Mg7S5SeTe [R3m] by PET-OMat-S (machine-learned potential) → unit-cell volume (hexagonal axes) 1052 Å³, number of formula units Z 3